Q: What does GGA-PBE give for Ni3In2Sb2 (space group Cm, monoclinic)?
A: The volume of the conventional unit cell is 257.9 Å³ and the number of formula units Z is 2.

Task: estimate the GGA-PBE result for anhydrite (calcium sulfate).
Answer: unit cell volume (24 atoms) 322.8 Å³

Task: estimate the optB86b-vdW result for SrBi2O4 (space group C2).
Answer: unit cell volume 260.1 Å³ and number of atoms in the cell 14

Q: What does r²SCAN give for SrLaPt2Sb2 (space group P63/mmc, hexagonal)?
A: The cell volume V (12 atoms) is 317.5 Å³.